Calculated properties

We ran DFT-r2SCAN on orthorhombic NbTaW2Si2 [Fmm2] and found that its room-temperature resistivity is 51.0 μΩ-cm.
When LaGd3O4Cl4 [Amm2] is calculated with DFT-r2SCAN, the average net Bader charge per La atom is 2.12 e, the average net Bader charge per Gd atom is 2.14 e, the average net Bader charge per O atom is -1.35 e and the average net Bader charge per Cl atom is -0.79 e.